| Compound | Symmetry | Theory | Result |
|---|---|---|---|
| orthorhombic La5Ga2Bi2 | Cmce | r²SCAN+rVV10 | 5d orbital population per La atom (occupied states) 2.0; centre of gravity of the occupied La 5d states with respect to the Fermi energy -1.71 eV; 4f orbital population per La atom (occupied states) 0.1; centre of gravity of the occupied La 4f states with respect to the Fermi energy -1.20 eV; 4s orbital population per Ga atom (occupied states) 1.2; centre of gravity of the occupied Ga 4s states with respect to the Fermi energy -5.63 eV |
| Sr2SnSe3 | C2/c | r²SCAN+rVV10 | 5s orbital population per Sn atom (occupied states) 1.9; DOS-weighted average of E − E_VBM over occupied Sn 5s states -5.39 eV; 5p orbital population per Sn atom (occupied states) 1.7; 4p orbital population per Se atom (occupied states) 5.1; DOS-weighted average of E − E_VBM over occupied Se 4p states -2.12 eV |
| tetragonal Ca2Zn4GaAl3 | P-4m2 | r2SCAN | 3d orbital population per Zn atom (occupied states) 9.9; centre of gravity of the occupied Zn 3d states with respect to the Fermi energy -7.57 eV; 4s orbital population per Ga atom (occupied states) 1.4; centre of gravity of the occupied Ga 4s states with respect to the Fermi energy -6.37 eV; 4p orbital population per Ga atom (occupied states) 2.9; centre of gravity of the occupied Ga 4p states with respect to the Fermi energy -2.98 eV |
| monoclinic Mg2CoSn2 | P2_1/m | r2SCAN | 3d orbital population per Co atom (occupied states) 8.2; centre of gravity of the occupied Co 3d states with respect to the Fermi energy -1.48 eV; 5s orbital population per Sn atom (occupied states) 1.6; centre of gravity of the occupied Sn 5s states with respect to the Fermi energy -7.61 eV; 5p orbital population per Sn atom (occupied states) 3.4; centre of gravity of the occupied Sn 5p states with respect to the Fermi energy -2.82 eV |
| monoclinic Rh5IrIn6 | P2/m | r2SCAN | 5p orbital population per In atom (occupied states) 2.0; centre of gravity of the occupied In 5p states with respect to the Fermi energy -4.29 eV |
| orthorhombic In3Ga11 | Immm | r2SCAN | 4p orbital population per Ga atom (occupied states) 1.9; centre of gravity of the occupied Ga 4p states with respect to the Fermi energy -4.01 eV |
| rhombohedral Sc6NbO12 | R-3 | r2SCAN | 3d orbital population per Sc atom (occupied states) 1.2; centre of gravity of the occupied Sc 3d states with respect to the Fermi energy -2.33 eV; 4d orbital population per Nb atom (occupied states) 2.5; centre of gravity of the occupied Nb 4d states with respect to the Fermi energy -3.59 eV; 2p orbital population per O atom (occupied states) 4.9; centre of gravity of the occupied O 2p states with respect to the Fermi energy -1.87 eV |
| triclinic C12H18O7 | P-1 | r²SCAN+rVV10 | 2p orbital population per C atom (occupied states) 2.6; DOS-weighted average of E − E_VBM over occupied C 2p states -4.47 eV; 1s orbital population per H atom (occupied states) 0.7; DOS-weighted average of E − E_VBM over occupied H 1s states -4.64 eV; 2p orbital population per O atom (occupied states) 4.4; DOS-weighted average of E − E_VBM over occupied O 2p states -3.52 eV |
| trigonal W3Se2S4 | P3m1 | r²SCAN+rVV10 | 5d orbital population per W atom (occupied states) 4.9; DOS-weighted average of E − E_VBM over occupied W 5d states -3.65 eV; 4p orbital population per Se atom (occupied states) 4.2; DOS-weighted average of E − E_VBM over occupied Se 4p states -3.52 eV; 3p orbital population per S atom (occupied states) 4.3; DOS-weighted average of E − E_VBM over occupied S 3p states -4.26 eV |
| tetragonal Y2Ni4GeP3 | P-4m2 | r2SCAN | 4p orbital population per Ge atom (occupied states) 2.9; centre of gravity of the occupied Ge 4p states with respect to the Fermi energy -4.41 eV; 3p orbital population per P atom (occupied states) 3.8; centre of gravity of the occupied P 3p states with respect to the Fermi energy -4.77 eV |
| cubic YMgZnIn | F-43m | r2SCAN | 4d orbital population per Y atom (occupied states) 2.7; centre of gravity of the occupied Y 4d states with respect to the Fermi energy -2.52 eV; 3d orbital population per Zn atom (occupied states) 10; centre of gravity of the occupied Zn 3d states with respect to the Fermi energy -7.73 eV; 5s orbital population per In atom (occupied states) 1.3; centre of gravity of the occupied In 5s states with respect to the Fermi energy -6.36 eV |
| monoclinic Au5Bi2 | C2/m | r2SCAN | 5d orbital population per Au atom (occupied states) 9.7; centre of gravity of the occupied Au 5d states with respect to the Fermi energy -4.39 eV; 6s orbital population per Bi atom (occupied states) 2.0; centre of gravity of the occupied Bi 6s states with respect to the Fermi energy -11.06 eV; 6p orbital population per Bi atom (occupied states) 3.2; centre of gravity of the occupied Bi 6p states with respect to the Fermi energy -3.56 eV |
| C18H18O4 | P-1 | r²SCAN+rVV10 | 2p orbital population per C atom (occupied states) 2.8; DOS-weighted average of E − E_VBM over occupied C 2p states -5.02 eV; 1s orbital population per H atom (occupied states) 0.7; DOS-weighted average of E − E_VBM over occupied H 1s states -5.64 eV; 2p orbital population per O atom (occupied states) 4.5; DOS-weighted average of E − E_VBM over occupied O 2p states -3.97 eV |
| tetragonal Rb2NbBr5Cl | I4mm | r²SCAN+rVV10 | 4p orbital population per Rb atom (occupied states) 6.0; DOS-weighted average of E − E_VBM over occupied Rb 4p states -10.84 eV; 4d orbital population per Nb atom (occupied states) 3.6; 4p orbital population per Br atom (occupied states) 5.4; DOS-weighted average of E − E_VBM over occupied Br 4p states -3.00 eV; 3p orbital population per Cl atom (occupied states) 5.4 |
| RbNa3Li12Si4O16 | I4/m | r2SCAN | 4p orbital population per Rb atom (occupied states) 5.9; DOS-weighted average of E − E_VBM over occupied Rb 4p states -9.25 eV; 3p orbital population per Si atom (occupied states) 0.9; DOS-weighted average of E − E_VBM over occupied Si 3p states -3.47 eV; 2p orbital population per O atom (occupied states) 5.3; DOS-weighted average of E − E_VBM over occupied O 2p states -1.87 eV |
| Y3Pd2Ag2 | Cmmm | r2SCAN | 4d orbital population per Y atom (occupied states) 2.0; centre of gravity of the occupied Y 4d states with respect to the Fermi energy -2.18 eV; 4d orbital population per Pd atom (occupied states) 9.3; centre of gravity of the occupied Pd 4d states with respect to the Fermi energy -3.41 eV; 4d orbital population per Ag atom (occupied states) 9.7; centre of gravity of the occupied Ag 4d states with respect to the Fermi energy -5.10 eV |
| Fe6GaAl | Cmmm | r2SCAN | 3d orbital population per Fe atom (occupied states) 6.8; centre of gravity of the occupied Fe 3d states with respect to the Fermi energy -2.63 eV; 4s orbital population per Ga atom (occupied states) 1.3; centre of gravity of the occupied Ga 4s states with respect to the Fermi energy -7.56 eV; 4p orbital population per Ga atom (occupied states) 2.7; centre of gravity of the occupied Ga 4p states with respect to the Fermi energy -4.03 eV |
| Pr3Rh4Sn13 | Pm-3n | r2SCAN | 5d orbital population per Pr atom (occupied states) 2.3; centre of gravity of the occupied Pr 5d states with respect to the Fermi energy -2.81 eV; 4d orbital population per Rh atom (occupied states) 8.5; centre of gravity of the occupied Rh 4d states with respect to the Fermi energy -2.94 eV; 5s orbital population per Sn atom (occupied states) 1.5; centre of gravity of the occupied Sn 5s states with respect to the Fermi energy -7.37 eV |
| tetragonal Pd2Pt3Ag | P4/mmm | r2SCAN | 4d orbital population per Pd atom (occupied states) 9.2; centre of gravity of the occupied Pd 4d states with respect to the Fermi energy -2.81 eV; 5d orbital population per Pt atom (occupied states) 9.0; centre of gravity of the occupied Pt 5d states with respect to the Fermi energy -2.90 eV; 4d orbital population per Ag atom (occupied states) 9.8; centre of gravity of the occupied Ag 4d states with respect to the Fermi energy -4.34 eV |
| monoclinic NiRhAs6 | C2/m | r2SCAN | 4p orbital population per As atom (occupied states) 3.3; centre of gravity of the occupied As 4p states with respect to the Fermi energy -4.19 eV |
| Na3Ba2SrAs2P | Amm2 | r²SCAN+rVV10 | 3p orbital population per P atom (occupied states) 4.8; DOS-weighted average of E − E_VBM over occupied P 3p states -1.23 eV |
| LaRhAl11 | C2/m | r2SCAN | 5d orbital population per La atom (occupied states) 2.4; centre of gravity of the occupied La 5d states with respect to the Fermi energy -2.75 eV; 4f orbital population per La atom (occupied states) 0.2; centre of gravity of the occupied La 4f states with respect to the Fermi energy -1.24 eV; 4d orbital population per Rh atom (occupied states) 8.5; centre of gravity of the occupied Rh 4d states with respect to the Fermi energy -3.54 eV |
| monoclinic Tl5PaS6 | C2/m | r²SCAN+rVV10 | 6s orbital population per Tl atom (occupied states) 1.7; centre of gravity of the occupied Tl 6s states with respect to the Fermi energy -4.57 eV; 6p orbital population per Tl atom (occupied states) 1.0; 6d orbital population per Pa atom (occupied states) 2.7; 5f orbital population per Pa atom (occupied states) 1.6; centre of gravity of the occupied Pa 5f states with respect to the Fermi energy -1.69 eV |
| orthorhombic Sr6Fe(CN2)2N3 | P2_12_12 | r2SCAN | 3d orbital population per Fe atom (occupied states) 6.5; DOS-weighted average of E − E_VBM over occupied Fe 3d states -2.05 eV; 2p orbital population per C atom (occupied states) 2.0; DOS-weighted average of E − E_VBM over occupied C 2p states -7.27 eV; 2p orbital population per N atom (occupied states) 4.4; DOS-weighted average of E − E_VBM over occupied N 2p states -3.56 eV |